First-principles data

RPA+ on HSE06's orbitals predicts that S migration by the interstitial mechanism in HfO2 (monoclinic, charge +2) (remark: this method missed its lab check) has a (1 0 0) in-plane migration barrier of 2.60 eV.

RPA+ on HSE06's orbitals predicts that interstitial magnesium (Mg_i) diffusion in corundum Al2O3 (q = +2) (remark: this method missed its lab check) has a migration energy barrier for 3D percolation of 2.87 eV.